First-principles data

Rb2PdS2 in Immm | r²SCAN+SOC | cell volume V 264.9 Å³ | number of atoms in the cell 10 | volume per atom 26.49 Å³
Ni5Cu3Sn4 in P3m1, No. 156 | SevenNet-0 (machine-learned potential) (remark: doubtful: it relaxed to a cell whose proportions differ from the given one's by over 8%) | cell volume V 182.8 Å³ | number of formula units Z 1
potassium lanthanum sulfide in P6_3/mmc, No. 194 | r²SCAN+rVV10 | cell volume V (Z = 2) 230.3 Å³
Y5TaNbO12 in C2, No. 5 | DFT-PBEsol | cell volume V (Z = 2) 500.8 Å³
Ti4CoAl7 in Imm2, No. 44 | EAM (force field) | cell volume V (24 atoms) 396.7 Å³
Pd2Au2Sn in I4/mmm, No. 139 | r²SCAN+SOC | cell volume V 170.2 Å³ | number of formula units Z 2 | volume per atom 17.02 Å³
Hf2GaN in P6_3/mmc, No. 194 | HISS | cell volume V (8 atoms) 122.3 Å³
Mg3HfNi8Ga4 in Pmmm, No. 47 | DFT-r2SCAN | cell volume V (Z = 1) 205.3 Å³